With r2SCAN+U, we obtain for NiTeO3 [Pnma] a volume of the conventional unit cell (Z = 4) of 234.8 Å³.

With MACE-MPA-0 (machine-learned potential), we obtain for LaTiO2Se [P4/mmm] a volume of the conventional unit cell (5 atoms) of 80.49 Å³.